crystal & symmetry & theory & luminous transmittance in daylight (10 nm film) [%] & plasmonic quality factor −ε1/ε2 at 633 nm & 633 nm reflectivity [%] & polarised reflectance contrast ΔR at 633 nm [points] & redness minus yellowness (a* − b*) \\
\hline
BiLa₂O₂ & Cmcm & DFT (r2SCAN) & 91 & 0.00 & 43 & 33 & 33 \\